Calculated properties

## monoclinic ZrO₂, vacancy-vacancy pair (VZr–VO)
HSE results
metastable E(−1/−2) - E_VBM: 1.35 eV
metastable E_CBM - E(−1/−2): 3.86 eV

## AlN, N-Y pair (Nᵢ–Y_Al)
r²SCAN results
metastable E(−1/−2) - E_VBM: 4.72 eV
metastable E(−2/−3) - E_VBM: 3.70 eV